Computed values

the RPA on the spins' coupling (on r2SCAN+U's orbitals) run on Ni16O15(OH)2 (P-3m1) finished: E_AFM − EFM (RPA) = -106 meV per magnetic atom